hexagonal dihafnium silicide in P6₃/mmc | r²SCAN | Hf 5d partial density of states at the Fermi level per eV per Hf atom 0.31 | Si 3p partial density of states at the Fermi level per eV per Si atom 0.065
B3 beryllium telluride, Te 3d core level, reference: NiTe2, in space group 164 | r²SCAN | core-electron binding energy (CEBE) measured from the VB top 572.51 eV | binding energy shift ΔEB -0.11 eV | initial-state shift -1.38 eV | final-state screening contribution to the chemical shift 1.28 eV
rhombohedral platinum disulfide in R3̄m | r²SCAN+rVV10 and r²SCAN | electron polaron coupling constant α 0.089 | conduction-band polaron binding energy 3.6 meV | e⁻ polaron eff. mass 0.42 m_0 | Fröhlich electron-phonon coupling parameter for holes 0.158 | h⁺ polaron binding energy 6.5 meV | m* (hole polaron) 1.2 m_0
tetragonal Sr₃Ga₂O₆ in I4/mmm | r²SCAN | m*_DOS (electrons) 0.43 m_0 | conduction band effective density of states Nc at room temperature 7.1e+18 cm⁻³ | energy difference between the first and second conduction bands 1.56 eV | effective mass of holes 1.2 m_0 | valence band DOS mass 2.3 m_0 | valence-band effective DOS at room temperature 8.5e+19 cm⁻³